At the r2SCAN+rVV10 level, Ba6SbTe2I3 (space group C2/m) shows a C46 of 12.0 GPa.